Sc3Zr3MnBi2 (space group P-62m, hexagonal) was studied in DFT (r2SCAN), where its Drude plasma frequency equals 1.46 eV, its Fermi velocity vF (rms) equals 1.38 ×10⁵ m/s, its product of resistivity and mean free path equals 35.6 ×10⁻¹⁶ Ω m², its ωp,min equals 1.26 eV, its largest intraband plasma frequency equals 1.80 eV and its figure of merit ρλ along the optimal transport axis equals 25.0 ×10⁻¹⁶ Ω m².
Y4PSeS2 (space group P2/m, monoclinic) was studied in DFT (r2SCAN), where its Drude plasma frequency equals 4.61 eV, its Fermi velocity vF (rms) equals 7.06 ×10⁵ m/s, its product of resistivity and mean free path equals 17.2 ×10⁻¹⁶ Ω m², its ωp,min equals 3.89 eV, its largest intraband plasma frequency equals 4.98 eV and its figure of merit ρλ along the optimal transport axis equals 15.1 ×10⁻¹⁶ Ω m².